## Mg₈B₅N₁₀I (Imma, orthorhombic), nitrogen-site carbon, site 16j at 0.14 0.12 0.1, in the growth that favours it most
r2SCAN with HSE06 band edges results
energy of formation for net charge 0 with the electron chemical potential at the VBM: 2.08 eV
energy of formation for net charge -1 with the electron chemical potential at the VBM: 4.17 eV

## Nb₂Ir₂GaSb (I-42d, tetragonal), antimony-site germanium, in the growth that favours it most
r2SCAN with HSE06 band edges results
energy of formation for net charge 0 with the electron chemical potential at the VBM: 0.65 eV
energy of formation for net charge -1 with the electron chemical potential at the VBM: 0.66 eV